At the r²SCAN level, ZrSi2 [No. 180] shows a unit cell volume of 149.6 Å³ and a number of atoms in the cell of 9.

According to r²SCAN, GaIn2AlPSb3 [No. 6] has a unit cell volume of 238.1 Å³ and a number of atoms in the cell of 8.